DFT results

At the r2SCAN level, Cu3Ag5 [P4mm] shows an absorption cross section per unit volume of a small sphere in water from 400 to 700 nm of 35 μm²/μm³ and an absorption cross section per unit volume of a small sphere in water from 700 to 1350 nm of 0.60 μm²/μm³.